First-principles data

| Crystal | Symmetry | Case | Functional | Remark | Result | measured |
|---|---|---|---|---|---|---|
| La2OSeF2 | #166 | at 600 K | DFT-r2SCAN | - | lattice thermal conductivity within one 100 nm grain (a) 1.9 W/(m K); lattice thermal conductivity within one 100 nm grain (b) 1.9 W/(m K); lattice thermal conductivity within one 100 nm grain (c) 1.1 W/(m K) | - |
| SrB2O4 | Pbcn | Be on B's site | DFT-HSE06 | - | transition level above valence band (0/-1) 1.75 eV; transition level below conduction band (0/-1) 5.08 eV | - |
| a-Zn0.49Ga0.34In0.17Ox | - | - | DFT-r2SCAN | a learned potential made the glass | static dielectric constant 13.616 | - |
| Ge5C | P3m1 | - | GFN1-xTB (tight binding) | - | lowest optical phonon at the zone centre (negative if imaginary) 46.26 cm⁻¹ | - |
| Sr3BaAsGe3 | #25 | - | DFT-r2SCAN | - | formation energy -0.8 eV per atom | - |
| Zr9Mg3C2N10 | #164 | - | DFT-r2SCAN | - | calculated band gap 0.0 eV | - |
| ZrMnCa2O6 | #14 | - | r2SCAN+U | - | bulk modulus 180 GPa | - |
| NbLi7O6 | #146 | -1% biaxial strain in the (11-20) plane | HSE06@PBE | - | calculated smallest direct gap 6.092 eV | - |
| TlSe-type InTlTe2 | - | at 300 K | r2SCAN+rVV10 | - | lattice thermal conductivity 0.53 W/(m K); isotopically pure lattice thermal conductivity 0.54 W/(m K); lattice thermal conductivity in 100 nm grains 0.47 W/(m K); lattice thermal diffusivity 0.43 mm²/s; isochoric heat capacity 1.24 MJ/(m³ K); heat capacity weighted anharmonic linewidth percent of frequency 6.1 | thermal conductivity = 0.5 W/(m K) (TlSe type) |
| AgCuNi2C8N8 | #38 | - | CAM-B3LYP | - | calculated band gap 6.0 eV | - |
| Co2CaO6 | #162 | - | DFT (LDA) | - | density of states within about 0.2 eV of the Fermi level 0.627 states/eV per atom; spin polarisation near the Fermi level -70.71 %; largest spin moment on one atom 1.087 μB | - |
| P63/mmc Mg(0001) on Pm-3n Nb3Pt(100), fit 3 | - | - | r2SCAN+rVV10 | - | work of separation 2.67 J/m²; shortest distance across 2.58 Å; contact potential -0.590 eV | - |
| V5MnO12 | #5 | - | r2SCAN+U and HSE06 | - | largest shear thickness coupling k2 1.3 %; largest clamped film e31f 0.15 C/m²; largest harvesting figure 0.22 GPa | - |
| ScCuS2 | #156 | nitrogen replacing sulfur, site 1a at 0 0 0.62, in the growth that favours it most | r2SCAN with HSE06 band edges | - | formation energy with Fermi level in mid gap 1.34 eV | - |
| BaSiO3 | R-3m | element: Si | r2SCAN, harmonic | - | root-mean-square displacement of Si along one axis at 298 K by r2SCAN 0.06 Å | - |
| ScBiO4 | #13 | electrons in the conduction band | HSE06 with spin–orbit coupling | - | Seebeck coefficient at 600 K (doping 1e+18 per cm³) -490 μV/K; Seebeck coefficient at 600 K (doping 1e+19 per cm³) -296 μV/K; Seebeck coefficient at 600 K (doping 1e+20 per cm³) -136 μV/K; Seebeck coefficient at 600 K (doping 1e+21 per cm³) -64 μV/K | - |
| Fe13Si3 | #221 | - | DFT-r2SCAN | - | density 7.43 g/cm³; energy above competing phases 17 meV/atom; cohesive energy 4.82 eV/atom; states at Fermi level 0.72 per eV per atom | - |
| CoCuAg2O4 | #10 | - | DFT-HSE06 | - | calculated least direct gap 1.87 eV | - |
| monoclinic AgO | - | electrons in the conduction band | HSE06 with spin–orbit coupling | - | Seebeck coefficient at 600 K (doping 1e+18 per cm³) -658 μV/K; Seebeck coefficient at 600 K (doping 1e+19 per cm³) -470 μV/K; Seebeck coefficient at 600 K (doping 1e+20 per cm³) -273 μV/K; Seebeck coefficient at 600 K (doping 1e+21 per cm³) -97 μV/K | - |
| ZnO2 | #205 | +3% uniaxial strain along [111] | DFT-r2SCAN | - | volume 10 Å³ per atom | - |
| MgSe | #136 | +1.6% biaxial strain in the (100) plane | DFT-r2SCAN | without LO-TO splitting | highest zone-center phonon frequency 311 cm⁻¹ | - |
| AuBiAg2Cl6 | #1 | - | r2SCAN+rVV10 | - | calculated least direct gap with spin-orbit coupling 2.06 eV | - |
| cubic CdSe | #216 | selenium vacancy | r2SCAN+rVV10 with HSE06 band edges | - | zero phonon line (electron capture at charge +1) 0.90 eV; relaxation energy (electron capture at charge +1) 0.93 eV; mean phonon energy (electron capture at charge +1) 8 meV; lower bound on the Huang Rhys factor (electron capture at charge +1) 122.2; classical barrier to nonradiative capture (electron capture at charge +1) 0.00 eV | - |
| TaNpNa2N4 | #10 | - | DFT-r2SCAN | - | formation energy -1.1 eV per atom | - |